Calculations on orthorhombic BaCoFO4P (space group P212121) with r2SCAN+U yield a largest spin moment within a sphere of 2.58 μB and a best other order less best altermagnet of -3.5 meV per magnetic atom. With r2SCAN+rVV10, we obtain for triclinic C9H12BIO5 (space group P-1) a nearest neighbours (H–O) of 0.98 Å, a nearest neighbours (C–H) of 1.08 Å, a nearest neighbours (B–O) of 1.35 Å, a nearest neighbours (C–O) of 1.35 Å, a nearest neighbours (C–C) of 1.39 Å and a nearest neighbours (C–I) of 2.11 Å. With r2SCAN, we obtain for ZnSc4N3 (space group P63/mmc) a density of 4.39 g/cm³, an energy above competing phases of 68 meV/atom, a cohesive energy of 5.66 eV/atom and a states at Fermi level of 0.38 per eV per atom. Calculations on Mg2RuO4 (space group P4122) with r2SCAN yield a calculated least direct gap of 0.57 eV. With r2SCAN+rVV10, we obtain for rhombohedral Cl6Na3Sn (space group R3) a Neel temperature of 12 K, a mean field temperature of 17 K, a Curie Weiss temperature of -17 K, a magnon bandwidth of 8.8 meV, a fastest magnon speed of 8.2 km/s and a slowest magnon speed of 3.8 km/s. Calculations on Pb (space group Fm-3m) with r2SCAN yield a lattice constant a of 4.995 Å. Measurements on it find a = 4.95 Å (cubic, 298 K, asymmetric X-ray film method). With r2SCAN+U, we obtain for Mg2TiO3 (space group P-3m1) a density of 4.12 g/cm³ and an energy above competing phases of 55 meV/atom. Calculations on Ce at the Zr position in triclinic Mg4N4Zr (space group P-1) with r2SCAN with HSE06 band edges yield a transition level above valence band (+1/0) of 0.76 eV and a transition level below conduction band (+1/0) of 1.65 eV. With r2SCAN, we obtain for monoclinic Ag3F6I2Sn (space group C2/m) a field gradient Vzz (Sn) of 3.40 ×10²¹ V/m², a field gradient's asymmetry (Sn) of 0.12, a field gradient Vzz (I) of -20.0 ×10²¹ V/m², a field gradient's asymmetry (I) of 0.92, a quadrupole coupling size (I) of 333 MHz and a highest NQR line (I) of 89.4 MHz. Calculations on POF3 (space group P-3m1) with r2SCAN+rVV10 yield an energy above hull of 0.0 meV/atom, a cohesive energy of 4.48 eV/atom and a density of 2.48 g/cm³. In experiments on POF3 (phase not stated), the density is 1.7 g/cm³ (at the melting point). With r2SCAN, we obtain for Co4Ir3 (space group I4/mmm) a formation energy of 0.1 eV/atom. Calculations on a (010) slab of monoclinic CdPb3SSe3 (space group Cm) (4.2 Å thick film) with HSE06 yield a calculated band gap of 2.5 eV. With r2SCAN, we obtain for trigonal CNSn2Ti4 (space group P-3m1) a states at Fermi level with spin-orbit coupling of 0.58 per eV per atom. With r2SCAN, we obtain for Hf2RhIr (space group Cmcm) an interband ε2 (3 eV) of 12 and an interband ε2 (5 eV) of 15. With r2SCAN+rVV10, we obtain for C32H26F10N2O4 (space group P-1) a distance to the next valence band of 0.00 eV. Calculations on orthorhombic AlO8ScTa2 (space group Imm2) with PBEsol yield a transverse speed of sound in a polycrystal of 3.885 km/s and an elastic Debye temperature of 578.9 K.